With r2SCAN, we obtain for SrIrPdSi2 [I-4m2] an energy above the convex hull of 52 meV atom⁻¹, a cohesive energy Ec of 5.28 eV/atom, a DOS(EF) of 0.57 per eV per atom, an unrenormalised electronic heat capacity coefficient of 6.70 mJ/(mol K²), a ρ of 8.11 g/cm^3 and a formation energy with SOC of -0.803 eV/atom. With r2SCAN, we obtain for GaGeO3 [P-31m] a molar heat capacity at constant volume at 50 K of 9.5 J/(mol K), a molar heat capacity at constant volume at 100 K of 32.0 J/(mol K), a molar heat capacity at constant volume at 200 K of 69.5 J/(mol K), a molar heat capacity at constant volume at 298 K of 91.0 J/(mol K), a molar heat capacity at constant volume at 600 K of 114.0 J/(mol K) and a molar heat capacity at constant volume at 1000 K of 120.5 J/(mol K). Calculations on V2CoNiIr2Al2 [P-4m2] with r2SCAN yield an energy above the convex hull of 19 meV atom⁻¹, a cohesive energy Ec of 5.66 eV/atom, a DOS(EF) of 0.52 per eV per atom, an unrenormalised electronic heat capacity coefficient of 9.84 mJ/(mol K²), a ρ of 10.54 g/cm^3 and a formation energy with SOC of -0.637 eV/atom. Calculations on SrZr4N6 [Cmcm] with r2SCAN yield a molar heat capacity at constant volume at 50 K of 29 J/(mol K), a molar heat capacity at constant volume at 100 K of 85 J/(mol K), a molar heat capacity at constant volume at 200 K of 168 J/(mol K), a molar heat capacity at constant volume at 298 K of 212 J/(mol K), a molar heat capacity at constant volume at 600 K of 255 J/(mol K) and a molar heat capacity at constant volume at 1000 K of 267 J/(mol K).